First-principles data

At the r²SCAN+rVV10 level, RbLiCdCl4 in P2_1/m shows an electron effective mass along b of 0.48 mₑ, an electron effective mass along a direction 11° from [101] of 0.55 mₑ and an electron effective mass along a direction 5° from [10−1] of 0.59 mₑ.
According to r²SCAN+U, Sr2Ca2Mn3TiO12 in Pm has an electron effective mass along b of 0.35 mₑ, an effective mass of electrons along the crystallographic c axis of 0.41 mₑ and an electron effective mass along [100] of 9.9 mₑ.
According to r²SCAN+U+rVV10, vanadium(IV) fluoride (VF4) in C2/c has an effective mass of electrons along the crystallographic c axis of 5.1 mₑ.
At the r2SCAN level, LaCeH2Se2 in P-6m2 shows an electron mass m* in the basal (ab) plane of 1.6 mₑ and an effective mass of electrons along the crystallographic c axis of 1.1 mₑ.
At the r2SCAN level, β-NaSn shows an electron mass m* in the basal (ab) plane of 0.43 mₑ and an effective mass of electrons along the crystallographic c axis of 0.98 mₑ.
According to r²SCAN+U, Li4CrNbO6 in C2 has an electron effective mass along b of 1.4 mₑ, an electron eff. mass (17° off the (100) normal) of 2.9 mₑ and a m_e* at 17° from c of 6.5 mₑ.
At the r2SCAN level, Zn2AlCr3Se8 in R-3m shows an electron mass m* in the basal (ab) plane of 0.86 mₑ and an effective mass of electrons along the crystallographic c axis of 7.6 mₑ.
At the r²SCAN+rVV10 level, CsDyZnTe3 in Cmcm shows an electron effective mass along [100] of 0.21 mₑ, an effective mass of electrons along the crystallographic c axis of 1.1 mₑ and an electron effective mass along b of 5.3 mₑ.
At the r2SCAN level, Lu4Hf3O12 in P-1 shows an electron effective mass along a direction 7° from [01−1] of 1.1 mₑ, an electron effective mass along a direction 25° from [1−10] of 1.5 mₑ and an electron eff. mass (28° off the (100) normal) of 3.0 mₑ.
At the r²SCAN+rVV10 level, C10H22N4S2 in P2_1/c shows an electron effective mass along a direction 16° from [10−1] of 3.9 mₑ, an electron effective mass along b of 6.0 mₑ and an electron effective mass along a direction 3° from [101] of 9.3 mₑ.
According to r2SCAN, RbNa2AlF6 in P2_1/c has an electron effective mass along b of 0.55 mₑ, an electron effective mass in a direction tilted 5 degrees from the perpendicular to the ab plane of 0.56 mₑ and an electron effective mass at 5° from the a axis of 0.57 mₑ.
According to r²SCAN+rVV10, CsLiTiSe3 in Cmcm has an effective mass of electrons along the crystallographic c axis of 0.38 mₑ, an electron effective mass along [100] of 0.83 mₑ and an electron effective mass along b of 14 mₑ.
At the r²SCAN+U level, Mn3O2F4 in P4_2/mnm shows an electron mass m* in the basal (ab) plane of 6.4 mₑ and an effective mass of electrons along the crystallographic c axis of 6.2 mₑ.
According to r2SCAN, LiThBiS in P4/nmm has an electron mass m* in the basal (ab) plane of 0.31 mₑ.
At the r²SCAN+U level, CaVAs2O7 in P2_1/c shows an electron effective mass along b of 7.2 mₑ and an electron effective mass at 6° from the a axis of 18 mₑ.
According to r2SCAN, Na3PdRh3S8 in R-3m has an electron mass m* in the basal (ab) plane of 0.45 mₑ and an effective mass of electrons along the crystallographic c axis of 0.78 mₑ.
According to r²SCAN+rVV10, Rb2PbBr4 in Pbam has an effective mass of electrons along the crystallographic c axis of 0.32 mₑ, an electron effective mass along [100] of 2.2 mₑ and an electron effective mass along b of 5.1 mₑ.
According to r²SCAN+rVV10, CaIn2I2Br2 in C2/m has an electron effective mass along b of 0.37 mₑ, a m_e* at 11° from c of 0.51 mₑ and an electron eff. mass (11° off the (100) normal) of 1.2 mₑ.
According to r2SCAN, Y3Ge6N11 in P4bm has an electron mass m* in the basal (ab) plane of 0.64 mₑ and an effective mass of electrons along the crystallographic c axis of 0.87 mₑ.
At the r2SCAN level, FeAs4 in C2/c shows an electron effective mass at 5° from the a axis of 0.37 mₑ, an electron effective mass along b of 0.92 mₑ and an electron effective mass in a direction tilted 5 degrees from the perpendicular to the ab plane of 1.3 mₑ.
According to r2SCAN, AgCrZrSe4 in Imma has an electron effective mass along b of 0.34 mₑ, an electron effective mass along [100] of 0.38 mₑ and an effective mass of electrons along the crystallographic c axis of 0.86 mₑ.
At the r²SCAN+rVV10 level, Rb2LaUTe4 in P2/m shows an electron effective mass along b of 0.46 mₑ, an electron effective mass at 8° from the a axis of 0.48 mₑ and an electron effective mass in a direction tilted 8 degrees from the perpendicular to the ab plane of 0.77 mₑ.
According to r²SCAN+rVV10, Ga4SnTe7 in Pmn21 has an electron effective mass along b of 0.36 mₑ, an electron effective mass along [100] of 0.96 mₑ and an effective mass of electrons along the crystallographic c axis of 2.4 mₑ.
According to r²SCAN+U, Cs4Mn3F10 in I4/mmm has an electron mass m* in the basal (ab) plane of 0.46 mₑ and an effective mass of electrons along the crystallographic c axis of 0.47 mₑ.